DFT results

Compound & Space group & Theory & Result \\
\hline
(C2H8N)2(Br2)Br2 & Pmna & r2SCAN+D4 & cell volume V (Z = 2) 623.0 Å³ \\
A15 Zr₃Au & - & PET-OMat-S (machine-learned potential) & cell volume V (Z = 2) 169.3 Å³; volume per atom 21.16 Å³ \\